DFT results

We ran r2SCAN on trigonal Cs3Ag(SeO4)2 in P-3m1 and found that its DOS effective mass m_d* of the conduction band is 0.52 m0, its conduction band effective density of states N_c at 300 K is 9.4e+18 cm⁻³, its energy offset of the second conduction band from the first is 1.64 eV, its hole mass is 5.8 m0, its hole DOS effective mass is 15 m0 and its 300 K effective density of valence-band states N_V is 1.5e+21 cm⁻³. We ran r2SCAN on rhombohedral NaCd4P3 in R-3m and found that its DOS effective mass m_d* of the conduction band is 0.082 m0, its conduction band effective density of states N_c at 300 K is 5.9e+17 cm⁻³, its energy offset of the second conduction band from the first is 0.72 eV, its hole mass is 0.53 m0, its hole DOS effective mass is 0.97 m0 and its 300 K effective density of valence-band states N_V is 2.4e+19 cm⁻³. We ran r2SCAN+rVV10 on BiAlS3 in P21/c and found that its DOS effective mass m_d* of the conduction band is 2.6 m0, its conduction band effective density of states N_c at 300 K is 1.1e+20 cm⁻³, its energy offset of the second conduction band from the first is 0.00 eV, its hole mass is 1.1 m0, its hole DOS effective mass is 1.2 m0 and its 300 K effective density of valence-band states N_V is 3.4e+19 cm⁻³. We ran r2SCAN on Na4ZnU3N8 in R-3m and found that its DOS effective mass m_d* of the conduction band is 3.3 m0, its conduction band effective density of states N_c at 300 K is 1.5e+20 cm⁻³, its energy offset of the second conduction band from the first is 0.25 eV, its hole mass is 1.7 m0, its hole DOS effective mass is 4.3 m0 and its 300 K effective density of valence-band states N_V is 2.2e+20 cm⁻³. When tetragonal CsBa2Mn2F11 in I4/mmm is calculated with r2SCAN+U, the DOS effective mass m_d* of the conduction band is 8.1 m0, the conduction band effective density of states N_c at 300 K is 5.8e+20 cm⁻³, the energy of the next same-spin conduction band above the lowest conduction band is 0.00 eV, the hole mass is 18 m0, the hole DOS effective mass is 9.4 m0 and the 300 K effective density of valence-band states N_V is 7.3e+20 cm⁻³. We ran r2SCAN on orthorhombic RbPdRhF6 in Imma and found that its DOS effective mass m_d* of the conduction band is 7.2 m0, its conduction band effective density of states N_c at 300 K is 4.9e+20 cm⁻³, its energy of the next same-spin conduction band above the lowest conduction band is 0.15 eV, its hole mass is 7.6 m0, its hole DOS effective mass is 9.1 m0 and its 300 K effective density of valence-band states N_V is 6.9e+20 cm⁻³. We ran r2SCAN+U on orthorhombic Cr(Se2O5)(HSeO3) in Pnma and found that its DOS effective mass m_d* of the conduction band is 2.8 m0, its conduction band effective density of states N_c at 300 K is 1.2e+20 cm⁻³, its energy of the next same-spin conduction band above the lowest conduction band is 0.00 eV, its hole mass is 4.2 m0, its hole DOS effective mass is 4.4 m0 and its 300 K effective density of valence-band states N_V is 2.3e+20 cm⁻³. When cubic Ra2EuNbO6 in Fm-3m is calculated with r2SCAN, the DOS effective mass m_d* of the conduction band is 21 m0, the conduction band effective density of states N_c at 300 K is 2.5e+21 cm⁻³, the energy of the next same-spin conduction band above the lowest conduction band is 2.30 eV, the hole mass is 7.0 m0, the hole DOS effective mass is 5.8 m0 and the 300 K effective density of valence-band states N_V is 3.5e+20 cm⁻³. We ran r2SCAN+rVV10 on monoclinic K3Tl2GaBr6 in C2/m and found that its DOS effective mass m_d* of the conduction band is 0.48 m0, its conduction band effective density of states N_c at 300 K is 8.3e+18 cm⁻³, its energy offset of the second conduction band from the first is 0.39 eV, its hole mass is 6.1 m0, its hole DOS effective mass is 9.3 m0 and its 300 K effective density of valence-band states N_V is 7.1e+20 cm⁻³. We ran r2SCAN+rVV10 on tetragonal ErW(CN)8·4H2O in P4/nmm and found that its DOS effective mass m_d* of the conduction band is 15 m0, its conduction band effective density of states N_c at 300 K is 1.4e+21 cm⁻³, its energy of the next same-spin conduction band above the lowest conduction band is 0.00 eV, its hole mass is 18 m0, its hole DOS effective mass is 14 m0 and its 300 K effective density of valence-band states N_V is 1.3e+21 cm⁻³. We ran r2SCAN on TlAcTa2O7 in P4/mmm and found that its DOS effective mass m_d* of the conduction band is 1.5 m0, its conduction band effective density of states N_c at 300 K is 4.6e+19 cm⁻³, its energy offset of the second conduction band from the first is 0.03 eV, its hole mass is 2.0 m0, its hole DOS effective mass is 6.0 m0 and its 300 K effective density of valence-band states N_V is 3.7e+20 cm⁻³. We ran r2SCAN on monoclinic Na3Mg2OsO6 in C2/m and found that its DOS effective mass m_d* of the conduction band is 11 m0, its conduction band effective density of states N_c at 300 K is 9.1e+20 cm⁻³, its energy of the next same-spin conduction band above the lowest conduction band is 0.02 eV, its hole mass is 4.1 m0, its hole DOS effective mass is 5.3 m0 and its 300 K effective density of valence-band states N_V is 3.1e+20 cm⁻³.